## AgPt₂Sc in P4/mmm, no. 123
hybrid DFT (HSE06) results
conventional cell volume: 67.37 Å³
number of formula units Z: 1